Calculated properties

With r2SCAN+U, we obtain for SrLa2Mn2O7 in I4/mmm a B<sub>0</sub> of 158 GPa.

Calculations on nine-layer rhombohedral BaRuO<sub>3</sub> with PBEsol yield a lowest optical phonon frequency at Γ (imaginary shown as negative) of 53.34 cm-1.